r2SCAN+rVV10 run on Hg2CdTe2S (Cmc21) finished: K_0 = 48 GPa
r2SCAN+rVV10 run on Nd2Bi (I4/mmm) finished: K_0 = 58 GPa
r2SCAN run on Pd5Cu2Bi (I4/mmm) finished: K_0 = 155 GPa
r2SCAN run on Y₂ScCu₄Ge₂Si₂ (Immm) finished: K_0 = 114 GPa